Computed values

HSE06 gives mobile electrons in DyAl₃(BO₃)₄ (R32, rhombohedral) a Seebeck coefficient S at T = 900 K and doping concentration 1e+18 cm⁻³ of -773 μV K⁻¹, a Seebeck coefficient S at T = 900 K and doping concentration 1e+19 cm⁻³ of -574 μV K⁻¹, a Seebeck coefficient S at T = 900 K and doping concentration 1e+20 cm⁻³ of -376 μV K⁻¹ and a Seebeck coefficient S at T = 900 K and doping concentration 1e+21 cm⁻³ of -175 μV K⁻¹.
r²SCAN with spin–orbit coupling predicts that CaP (P-62m) (remark: The undoped crystal's own electrons and holes change the coefficient by 10 μV/K or more up to 10¹⁸ per cm³ at 600 K and up to 10¹⁹ at 900 K, and the second set's often at heavier doping and lower temperature too. Those values, of which some even have their sign reversed, hang on the gap, and on giving electrons and holes the same relaxation time. r2SCAN usually makes a gap too narrow. HSE06 gives these bands a gap of 0.97 eV) has an undoped Seebeck coefficient at 300 K of -290 μV K⁻¹, an undoped Seebeck coefficient at 600 K of -175 μV K⁻¹ and an undoped Seebeck coefficient at 900 K of -130 μV K⁻¹.
r²SCAN+rVV10 gives C20H34N2NiO4P2S4 (P-1) an average N Bader charge of -1.33 e, an average H Bader charge of 0.05 e, an average Ni Bader charge of 1.02 e, an average C Bader charge of 0.18 e, an average P Bader charge of 2.85 e and an average O Bader charge of -1.36 e.
r²SCAN gives Sr₂YAsO₆ (R3̄, rhombohedral) an O 2p electron count per atom (filled states) of 5.1 and a centre of gravity of the occupied O 2p states with respect to the top of the valence band of -1.99 eV.
B3LYP predicts that Ru₂Ge₃ (P4̄c2, tetragonal) has an a-axis length of 5.794 angstrom and a cell length c of 9.446 angstrom. As measured, Ru2Ge3 (P-4c2) has a = 5.709 Å (tetragonal Ru2Si3 type, x-ray diffraction).
r²SCAN+rVV10 gives Sr₄IrCl₃ (P2/c, monoclinic) a shortest Sr–Ir bond length of 2.84 angstrom and a shortest Sr–Cl bond length of 2.95 angstrom.
HSE12+SOC gives CdHg3S3Te (R3m) a computed Eg of 0.67 eV.
AFQMC on cohesion (against r²SCAN) predicts that Cu₂BeGeS₄ (I4̄2m, tetragonal) has an AFQMC correction to E_coh of 0.01 eV/atom.
TM predicts that FeIr₃ (R3̄m, rhombohedral) has an electronic density of states near the Fermi level (within about 0.4 eV) of 1.091 states/eV per atom, a spin polarisation in the vicinity of the Fermi level of 27.96 % and a largest local spin magnetic moment μ_spin of 2.857 μB.
r²SCAN gives Sc₂MnAl₃ (P6₃/mmc, hexagonal) a μ_0M_s of 0.37 T and a spin polarization ratio at the Fermi level of 1 %.
r²SCAN+U gives LaYCr2O8 (I-4m2) an effective valence band density of states (300 K) of 9.5e+20 cm^-3, an E(VB) − E(VB−1) in the spin channel of the valence-band maximum of 0.03 eV and a ΔE to VB top of opposite spin of 2.18 eV.
r²SCAN predicts that the (102) surface plane of NaVS₂ (I4̄2d, tetragonal) has a work function Φ of 4.30 eV.
HSE06 gives K₂CeBiS₄ (P2/m, monoclinic) a computed Eg of 2.75 eV.
r²SCAN predicts that Hg₂SiF₈ (C2/m, monoclinic) has a formation energy relative to the convex hull of 31 meV atom⁻¹, a crystal binding energy relative to isolated atoms of 3.55 eV/atom, a density of 6.57 g/cc and a SOC-corrected formation energy of -2.389 eV/atom.
r²SCAN+rVV10 predicts that Na₂LiNpCl₈ (P2/m, monoclinic) has an effective valence band density of states (300 K) of 3.8e+20 cm^-3, an E(VB) − E(VB−1) in the spin channel of the valence-band maximum of 0.22 eV and a ΔE to VB top of opposite spin of 0.05 eV.
r²SCAN+rVV10 predicts that CsCeSnSe₃ (P2₁/m, monoclinic) has a me* (DOS) of 0.61 m_0, an effective density of states for electrons at T = 300 K of 1.2e+19 cm^-3, a separation between the lowest conduction band and the next one of the same spin of 0.53 eV, a spin splitting between the conduction band edges of 0.03 eV, a valence band DOS mass of 17 m_0 and an effective valence band density of states (300 K) of 1.8e+21 cm^-3.
PET-OMat-S (machine-learned potential) predicts that Nb substituting for Ta in TaVN (P3m1) (1 in 9) has a substitution energy E_sub of 0.11 eV.
r²SCAN predicts that NdPS (Pnma, orthorhombic) (remark: 4f levels left out) has a formation energy relative to the convex hull of 0.0 meV atom⁻¹ and a density of 5.20 g/cc.
r²SCAN predicts that YMn₃Si₂ (C2/m, monoclinic) (remark: metallic, and in good metals electrons carry most of the heat) has a K/μ of 1.40, a longitudinal elastic wave velocity (vl) of 5.42 km s⁻¹, a transverse acoustic velocity of 3.27 km s⁻¹, an average sound velocity of 3.62 km s⁻¹, a ΘD of 425 K and a κ_min of 1.0 W m⁻¹ K⁻¹.
r²SCAN predicts that Y3RuIn3Si2 (P-62m) has a reflectivity (450 nm) of 52 %, a reflectivity (550 nm) of 45 %, a reflectivity (633 nm) of 47 % and a reflectivity (650 nm) of 47 %.
r²SCAN gives NaBaPdH3 (P63/mmc) an electric field gradient Vzz at Na of -0.116 ×10²¹ V/m², an asymmetry parameter of the electric field gradient at Na of 0.00, a Na quadrupolar coupling constant CQ (absolute value) of 0.292 MHz, a highest NQR transition frequency for Na of 0.146 MHz, an electric field gradient Vzz at Ba of 11.0 ×10²¹ V/m² and an asymmetry parameter of the electric field gradient at Ba of 0.00.
r²SCAN+rVV10 predicts that La₅Bi₄Sb (I4/m, tetragonal) has a solar absorptivity of the opaque material of 60 %, a daylight transmission at 10 nm thickness of 36 %, a spectral width of the indefinite-permittivity range of 0.00 eV and an average interband ε₂ between 800 and 2500 nm of 11.
r²SCAN+rVV10 gives Ti2VSiP5 (P21/c) an E_form of -0.80 eV/atom.
HSE06 gives Sn₃Pb₃Si₄Ge₂ (Cm, monoclinic) a volume per atom of 28.6 Å³/atom.